Calculated properties

Formula & Space group & Functional & Result \\
\hline
Rb3ScSb2Te6 & C2/m & r²SCAN + spin-orbit coupling & magnitude of the valence-band spin splitting 0.00 meV; α (VB spin splitting) 0.00 eV Å; conduction-band spin splitting 0.00 meV; spin-splitting coefficient α$_{CB}$ 0.00 eV Å \\
HgZnSe2 & R3m & r²SCAN + spin-orbit coupling & magnitude of the valence-band spin splitting 4 meV; α (VB spin splitting) 0.10 eV Å; conduction-band spin splitting 0.00 meV; spin-splitting coefficient α$_{CB}$ 0.23 eV Å \\
NaScIn$_2$Br$_6$ & R3, No. 146 & r²SCAN + spin-orbit coupling & magnitude of the valence-band spin splitting 0.00 meV; α (VB spin splitting) 0.06 eV Å; conduction-band spin splitting 0.00 meV \\
CaGeSe$_2$ & Pm, No. 6 & r²SCAN + spin-orbit coupling & magnitude of the valence-band spin splitting 82 meV; conduction-band spin splitting 88 meV \\
C$_6$H$_6$N$_6$O$_3$ & P2$_1$/m, No. 11 & r²SCAN + spin-orbit coupling & magnitude of the valence-band spin splitting 0.00 meV; α (VB spin splitting) 0.00 eV Å; conduction-band spin splitting 0.00 meV; spin-splitting coefficient α$_{CB}$ 0.00 eV Å \\
(NH4)2TiF6 & P-3m1 & r²SCAN + spin-orbit coupling & magnitude of the valence-band spin splitting 0.00 meV; α (VB spin splitting) 0.00 eV Å; conduction-band spin splitting 0.00 meV; spin-splitting coefficient α$_{CB}$ 0.00 eV Å \\
PbAlSbO$_6$ & P-31c, No. 163 & r²SCAN + spin-orbit coupling & magnitude of the valence-band spin splitting 0.00 meV; α (VB spin splitting) 0.00 eV Å; conduction-band spin splitting 0.00 meV; spin-splitting coefficient α$_{CB}$ 0.00 eV Å \\
RbTlBeCl$_4$ & P2$_1$/m, No. 11 & r²SCAN + spin-orbit coupling & magnitude of the valence-band spin splitting 0.00 meV; α (VB spin splitting) 0.00 eV Å; conduction-band spin splitting 0.00 meV; spin-splitting coefficient α$_{CB}$ 0.00 eV Å \\
LiBiZnO$_4$ & Imma, No. 74 & r²SCAN + spin-orbit coupling & magnitude of the valence-band spin splitting 0.00 meV; α (VB spin splitting) 0.00 eV Å; conduction-band spin splitting 0.00 meV; spin-splitting coefficient α$_{CB}$ 0.00 eV Å \\
Cs$_2$Li$_2$SnCl$_6$ & C2/m, No. 12 & r²SCAN + spin-orbit coupling & magnitude of the valence-band spin splitting 0.00 meV; α (VB spin splitting) 0.00 eV Å; conduction-band spin splitting 0.00 meV; spin-splitting coefficient α$_{CB}$ 0.00 eV Å \\
Hg$_2$TeO$_3$ & Pma2, No. 28 & r²SCAN + spin-orbit coupling & magnitude of the valence-band spin splitting 0.00 meV; conduction-band spin splitting 28 meV; spin-splitting coefficient α$_{CB}$ 0.30 eV Å \\
Ca$_7$TiN$_6$ & Ibam, No. 72 & r²SCAN + spin-orbit coupling & magnitude of the valence-band spin splitting 0.00 meV; α (VB spin splitting) 0.00 eV Å; conduction-band spin splitting 0.00 meV; spin-splitting coefficient α$_{CB}$ 0.00 eV Å \\
C$_{20}$H$_{12}$Br$_2$N$_2$ & P-1, No. 2 & r²SCAN + spin-orbit coupling & magnitude of the valence-band spin splitting 0.00 meV; α (VB spin splitting) 0.00 eV Å; conduction-band spin splitting 0.00 meV; spin-splitting coefficient α$_{CB}$ 0.00 eV Å \\
C$_{13}$H$_{13}$F$_3$N$_2$O$_2$ & P-1, No. 2 & r²SCAN + spin-orbit coupling & magnitude of the valence-band spin splitting 0.00 meV; α (VB spin splitting) 0.00 eV Å; conduction-band spin splitting 0.00 meV; spin-splitting coefficient α$_{CB}$ 0.00 eV Å \\
Zr$_2$TiPd$_4$Sb$_4$ & I-42m, No. 121 & r²SCAN + spin-orbit coupling & magnitude of the valence-band spin splitting 3 meV; α (VB spin splitting) 0.14 eV Å; conduction-band spin splitting 0.00 meV; spin-splitting coefficient α$_{CB}$ 0.15 eV Å \\
CaGa2S4 & Fddd & r²SCAN + spin-orbit coupling & magnitude of the valence-band spin splitting 0.00 meV; α (VB spin splitting) 0.00 eV Å; conduction-band spin splitting 0.00 meV; spin-splitting coefficient α$_{CB}$ 0.00 eV Å \\
C$_{16}$H$_{36}$Ag$_2$N$_8$O$_8$ & P-1, No. 2 & r²SCAN + spin-orbit coupling & magnitude of the valence-band spin splitting 0.00 meV; α (VB spin splitting) 0.00 eV Å; conduction-band spin splitting 0.00 meV; spin-splitting coefficient α$_{CB}$ 0.00 eV Å \\
Ba2TeS & R3m & r²SCAN + spin-orbit coupling & magnitude of the valence-band spin splitting 0.00 meV; conduction-band spin splitting 0.00 meV; spin-splitting coefficient α$_{CB}$ 0.06 eV Å \\
PbThI$_6$ & P-31c, No. 163 & r²SCAN + spin-orbit coupling & magnitude of the valence-band spin splitting 0.00 meV; α (VB spin splitting) 0.00 eV Å; conduction-band spin splitting 0.00 meV; spin-splitting coefficient α$_{CB}$ 0.00 eV Å \\
Sn$_3$As$_4$ & P-43m, No. 215 & r²SCAN + spin-orbit coupling & magnitude of the valence-band spin splitting 15 meV; conduction-band spin splitting 0.00 meV \\
KBe$_2$InF$_8$ & C2/m, No. 12 & r²SCAN + spin-orbit coupling & magnitude of the valence-band spin splitting 0.00 meV; α (VB spin splitting) 0.00 eV Å; conduction-band spin splitting 0.00 meV; spin-splitting coefficient α$_{CB}$ 0.00 eV Å \\
C$_{17}$H$_{14}$N$_2$O$_4$ & P-1, No. 2 & r²SCAN + spin-orbit coupling & magnitude of the valence-band spin splitting 0.00 meV; α (VB spin splitting) 0.00 eV Å; conduction-band spin splitting 0.00 meV; spin-splitting coefficient α$_{CB}$ 0.00 eV Å \\
BaIn$_2$As$_2$ & P2$_1$/m, No. 11 & r²SCAN + spin-orbit coupling & magnitude of the valence-band spin splitting 0.00 meV; α (VB spin splitting) 0.00 eV Å; conduction-band spin splitting 0.00 meV; spin-splitting coefficient α$_{CB}$ 0.00 eV Å \\
VRuAs & F-43m, No. 216 & r²SCAN + spin-orbit coupling & magnitude of the valence-band spin splitting 0.00 meV; conduction-band spin splitting 0.00 meV \\
CsCuHgSe$_2$ & Cmme, No. 67 & r²SCAN + spin-orbit coupling & magnitude of the valence-band spin splitting 0.00 meV; α (VB spin splitting) 0.00 eV Å; conduction-band spin splitting 0.00 meV; spin-splitting coefficient α$_{CB}$ 0.00 eV Å \\
Sr$_2$AgSbO$_6$ & P2$_1$/c, No. 14 & r²SCAN + spin-orbit coupling & magnitude of the valence-band spin splitting 0.00 meV; α (VB spin splitting) 0.00 eV Å; conduction-band spin splitting 0.00 meV; spin-splitting coefficient α$_{CB}$ 0.00 eV Å \\
PbAcTaO$_6$ & P-31c, No. 163 & r²SCAN + spin-orbit coupling & magnitude of the valence-band spin splitting 0.00 meV; α (VB spin splitting) 0.00 eV Å; conduction-band spin splitting 0.00 meV; spin-splitting coefficient α$_{CB}$ 0.00 eV Å \\
CsPtHCl6 & P1 & r²SCAN + spin-orbit coupling & magnitude of the valence-band spin splitting 32 meV; conduction-band spin splitting 0.00 meV \\
Y$_3$Ag$_4$AsS$_8$ & R-3m, No. 166 & r²SCAN + spin-orbit coupling & magnitude of the valence-band spin splitting 0.00 meV; α (VB spin splitting) 0.00 eV Å; conduction-band spin splitting 0.00 meV; spin-splitting coefficient α$_{CB}$ 0.00 eV Å \\
K$_2$CaCdSb$_2$ & P-4m2, No. 115 & r²SCAN + spin-orbit coupling & magnitude of the valence-band spin splitting 0.00 meV; conduction-band spin splitting 0.00 meV; spin-splitting coefficient α$_{CB}$ 0.22 eV Å \\
SrB$_2$Se$_4$ & R-3, No. 148 & r²SCAN + spin-orbit coupling & magnitude of the valence-band spin splitting 0.00 meV; α (VB spin splitting) 0.00 eV Å; conduction-band spin splitting 0.00 meV; spin-splitting coefficient α$_{CB}$ 0.00 eV Å \\
KScGeTe$_3$ & P2$_1$/m, No. 11 & r²SCAN + spin-orbit coupling & magnitude of the valence-band spin splitting 0.00 meV; α (VB spin splitting) 0.00 eV Å; conduction-band spin splitting 0.00 meV; spin-splitting coefficient α$_{CB}$ 0.00 eV Å \\